Simulation summary

Compound & Space group & Theory & Result \\
\hline
MgMnTi$_3$O$_8$ & Pmn2$_1$ & r²SCAN+U & volume of the conventional unit cell (26 atoms) 303.2 Å³; volume per atom 11.66 Å³ \\
SnSi$_3$ & P$\bar{6}$m2 & PBEsol & volume of the conventional unit cell 185.8 Å³; number of atoms in the cell 8 \\
Ba$_4$Pt$_3$Si$_{16}$P$_4$ & P$\bar{4}$3n & r²SCAN+rVV10 & volume of the conventional unit cell 1085 Å³; number of formula units Z 2 \\
TiAgCuAl & F-43m & HSE06 & volume of the conventional unit cell 241.2 Å³; number of atoms in the cell 16 \\